Calculated properties

Compound	Symmetry	System	Functional	Remark	Result
monoclinic Sr3CaO12	C2	-	HSE06+BSE	-	lowest direct exciton binding energy 2.691 eV
rhombohedral Sr2CoGe	R3m	-	DFT-r2SCAN	-	V/N 30.9 Å³ per atom
tetragonal CdAl22SiSb24	P-42m	-	r2SCAN+rVV10	-	V/N 29.3 Å³ per atom
Ti2VIr	Ama2	-	DFT-r2SCAN	-	total DOS at the Fermi energy calculated with SOC 0.88 per eV per atom; binding energy per atom relative to free atoms (SOC included) 5.68 eV atom⁻¹
Rh4Zn3Sb	I4/mmm	-	r2SCAN, from the Fermi surface	-	average Drude plasma frequency 4.60 eV
hexagonal La2CuGe3	P-6m2	-	DFT-r2SCAN	-	hyperbolic window width 0.19 eV; mean imaginary dielectric constant ε₂ due to interband transitions at wavelengths of 800 to 2500 nm 26
rhombohedral As2Te2Se	R-3m	carriers: electrons	full matrix elements in PBEsol, on HSE06's bands	-	μ_n computed using full matrix elements 1500 cm²/Vs
scandium trialuminide/aluminum nitride (0001) contact	-	-	r2SCAN with HSE06 band edges	this method failed its lab check	n-type barrier height 2.24 eV; p-type barrier height 3.37 eV